- LiTlPaSe$_3$ (space group P2$_1$/m, no. 11): r2SCAN+rVV10 net magnetization 0.00 μB/atom